Calculated properties

Q: What does r²SCAN give for Cd2ZnTe2Se (Cmc21)?
A: The refractive indices for light polarised (along a) is 2.692, the refractive indices for light polarised (along b) is 2.663 and the refractive indices for light polarised (along c) is 2.672.